Calculated properties

## La₂Cu₅Ga [#63]
r2SCAN meta-GGA results
mean Bader charge on lanthanum atoms: 1.44 e
mean Bader charge on copper atoms: -0.43 e
mean Bader charge on gallium atoms: -0.75 e

## ScPtAlSi [#36]
r2SCAN meta-GGA results
mean Bader charge on scandium atoms: 1.56 e
mean Bader charge on platinum atoms: -2.78 e
mean Bader charge on aluminum atoms: 1.71 e
mean Bader charge on silicon atoms: -0.50 e

## Am4O3Br4 [Pmm2]
r²SCAN+rVV10 results
mean Bader charge on americium atoms: 1.73 e
mean Bader charge on oxygen atoms: -1.33 e
mean Bader charge on bromine atoms: -0.73 e

## C10H18Cl2O2 [P21]
r²SCAN+rVV10 results
mean Bader charge on carbon atoms: 0.13 e
mean Bader charge on hydrogen atoms: 0.09 e
mean Bader charge on oxygen atoms: -1.19 e
mean Bader charge on chlorine atoms: -0.30 e